YbCoNiSi2 in F222
functional: r²SCAN
remark: doubtful
conventional cell volume: 294.8 Å³
number of atoms in the cell: 20

In2CrMo5S6 in Pm
functional: r2SCAN+rVV10
conventional cell volume (14 atoms): 275.5 Å³

Sc9NiPd2 in Immm
functional: r²SCAN
conventional cell volume (24 atoms): 498.3 Å³

InBGaAl2P5 in R3m
functional: GGA-PBEsol
conventional cell volume (hexagonal axes): 585.8 Å³
number of formula units Z: 3
volume per atom: 19.53 Å³

La2HfSe5 in Pnma
functional: r2SCANh
conventional cell volume: 798.7 Å³
number of formula units Z: 4

HfCu2 in I4/mmm
functional: r²SCAN
conventional cell volume (6 atoms): 89.16 Å³

Cs4K2SbP in P-6m2
functional: GGA-PBEsol
conventional cell volume: 355.3 Å³
number of formula units Z: 1

rhombohedral perovskite cesium tribromogermanate
functional: vdW-DF-cx
conventional cell volume (hexagonal axes, Z = 3): 512.6 Å³